First-principles data

MgZnNiTi<sub>3</sub>O<sub>9</sub> in P3; r2SCAN+U; highest phonon frequency 771 cm-1; mean phonon frequency 382 cm-1; Debye temperature of the mean phonon frequency 733 K; widest phonon gap 0 cm-1; zero point energy 71.0 meV/atom; isochoric specific heat at 298 K 0.640 J/(g K)
Sc<sub>2</sub>O<sub>2</sub>(SeO<sub>3</sub>) in P2<sub>1</sub>/c; r2SCAN meta-GGA; highest phonon frequency 910 cm-1; highest longitudinal phonon frequency at gamma 910 cm-1; mean phonon frequency 374 cm-1; Debye temperature of the mean phonon frequency 718 K; widest phonon gap 53 cm-1; zero point energy 69.6 meV/atom
magnesium zinc sulfide (MgZnS<sub>2</sub>) in Pmn2<sub>1</sub>; r2SCAN meta-GGA; highest phonon frequency 416 cm-1; highest longitudinal phonon frequency at gamma 416 cm-1; mean phonon frequency 230 cm-1; Debye temperature of the mean phonon frequency 441 K; widest phonon gap 14 cm-1; zero point energy 42.8 meV/atom
PbZr3O8 in I-42m; r2SCAN meta-GGA; highest phonon frequency 704 cm-1; highest longitudinal phonon frequency at gamma 702 cm-1; mean phonon frequency 347 cm-1; Debye temperature of the mean phonon frequency 666 K; widest phonon gap 0 cm-1; zero point energy 64.6 meV/atom
magnesium zinc selenide (MgZn<sub>2</sub>Se<sub>3</sub>) in Cc; r2SCAN meta-GGA; highest phonon frequency 316 cm-1; highest longitudinal phonon frequency at gamma 316 cm-1; mean phonon frequency 166 cm-1; Debye temperature of the mean phonon frequency 319 K; widest phonon gap 52 cm-1; zero point energy 30.9 meV/atom
CaLu2O4 in Pnma; r2SCAN meta-GGA; highest phonon frequency 667 cm-1; highest longitudinal phonon frequency at gamma 667 cm-1; mean phonon frequency 295 cm-1; Debye temperature of the mean phonon frequency 565 K; widest phonon gap 46 cm-1; zero point energy 54.8 meV/atom
K2NiF4-type Cs<sub>2</sub>CdCl<sub>4</sub> in I4/mmm; r2SCAN+rVV10; highest phonon frequency 285 cm-1; highest longitudinal phonon frequency at gamma 269 cm-1; mean phonon frequency 109 cm-1; Debye temperature of the mean phonon frequency 208 K; widest phonon gap 8 cm-1; zero point energy 20.2 meV/atom
iron gold oxide (FeAuO<sub>4</sub>) in I4<sub>1</sub>md; r2SCAN+U; highest phonon frequency 694 cm-1; mean phonon frequency 374 cm-1; Debye temperature of the mean phonon frequency 718 K; widest phonon gap 142 cm-1; zero point energy 69.6 meV/atom; isochoric specific heat at 298 K 0.353 J/(g K)
Mg3Si4O10(OH)2 in P-1; r2SCAN+rVV10; highest phonon frequency 3823 cm-1; highest longitudinal phonon frequency at gamma 3823 cm-1; mean phonon frequency 620 cm-1; Debye temperature of the mean phonon frequency 1189 K; widest phonon gap 2661 cm-1; zero point energy 115.3 meV/atom
CaSiN<sub>2</sub> in Pbca; r2SCAN meta-GGA; highest phonon frequency 1033 cm-1; highest longitudinal phonon frequency at gamma 1033 cm-1; mean phonon frequency 469 cm-1; Debye temperature of the mean phonon frequency 899 K; widest phonon gap 83 cm-1; zero point energy 87.2 meV/atom
BaInIO<sub>6</sub> in P312; r2SCAN meta-GGA; highest phonon frequency 712 cm-1; highest longitudinal phonon frequency at gamma 712 cm-1; mean phonon frequency 354 cm-1; Debye temperature of the mean phonon frequency 680 K; widest phonon gap 61 cm-1; zero point energy 65.9 meV/atom
cobalt scandium iridium oxide (CoSc<sub>2</sub>IrO<sub>8</sub>) in Cmmm; r2SCAN+U (remark: may be too low, without LO-TO splitting); highest phonon frequency 815 cm-1
C8H4K2O4 in P21/c; r2SCAN+rVV10; highest phonon frequency 3183 cm-1; mean phonon frequency 883 cm-1; Debye temperature of the mean phonon frequency 1693 K; widest phonon gap 1506 cm-1; zero point energy 164.1 meV/atom; isochoric specific heat at 298 K 0.882 J/(g K)
bismuth ruthenium selenide (BiRuSe) in P2<sub>1</sub>/c; r2SCAN meta-GGA; highest phonon frequency 287 cm-1; highest longitudinal phonon frequency at gamma 287 cm-1; mean phonon frequency 164 cm-1; Debye temperature of the mean phonon frequency 314 K; widest phonon gap 7 cm-1; zero point energy 30.5 meV/atom
C4H10CdCl4F6N2 in C2/c; r2SCAN+rVV10; highest phonon frequency 3217 cm-1; highest longitudinal phonon frequency at gamma 3217 cm-1; mean phonon frequency 940 cm-1; Debye temperature of the mean phonon frequency 1804 K; widest phonon gap 1408 cm-1; zero point energy 174.9 meV/atom
Cu2As2Se5 in C2/m; r2SCAN+rVV10; highest phonon frequency 282 cm-1; mean phonon frequency 137 cm-1; Debye temperature of the mean phonon frequency 262 K; widest phonon gap 26 cm-1; zero point energy 25.4 meV/atom; isochoric specific heat at 298 K 0.319 J/(g K)